Rb2Ag2SeTe (P-6m2) | PET-OMAD-S (machine-learned potential) | unit cell volume 186.7 Å³ | number of atoms in the cell 6
Ta5NbIn2 (I4/mmm) | GGA-PBEsol | volume of the conventional unit cell 293.8 Å³ | number of formula units Z 2
orthorhombic VIr | r²SCAN | unit cell volume 108.6 Å³ | number of atoms in the cell 8 | volume per atom 13.57 Å³
GeSi2N4 (Pm) | MACE-MPA-0 (machine-learned potential) | cell volume V 157.3 Å³ | number of atoms in the cell 14 | volume per atom 11.23 Å³
K2Rh3S6 (P-31m) | r²SCAN | volume of the unit cell 238.9 Å³ | number of atoms in the cell 11 | volume per atom 21.72 Å³
CaZnO2 (P3121) | optB86b-vdW | volume of the conventional unit cell (Z = 3) 167.0 Å³
PdPt3Cu6 (P21/m) | r²SCAN | unit cell volume (Z = 2) 261.6 Å³
AgRa2ReS4O2 (I4/mmm) | GGA-PBEsol | unit-cell volume (Z = 2) 427.3 Å³ | volume per atom 21.36 Å³
NiAs-type MoN (P63/mmc) | optB86b-vdW | unit cell volume (Z = 2) 39.78 Å³
HoNi2Ge2 (I4/mmm) | r²SCAN | volume of the unit cell 157.2 Å³ | number of atoms in the cell 10
LaYAl2O6 (Imm2) | WC | cell volume V (Z = 2) 211.3 Å³ | volume per atom 10.56 Å³
GeNbO4 (C2/m) | r²SCAN | volume of the conventional unit cell (Z = 4) 252.5 Å³
La4NpN5 (I4/mmm) | r²SCAN | unit-cell volume (20 atoms) 357.6 Å³
Cu2HgSiS4 (Pmn21) | LDA | volume of the unit cell (Z = 2) 292.1 Å³ | volume per atom 18.25 Å³
C8H6Cl4 (P-1) | SevenNet-0+D3(BJ) (machine-learned potential) | cell volume V 223.9 Å³ | number of formula units Z 1 | volume per atom 12.44 Å³
LaMn4Al8 (I4/mmm) | GGA-PBEsol | conventional cell volume 401.2 Å³ | number of atoms in the cell 26 | volume per atom 15.43 Å³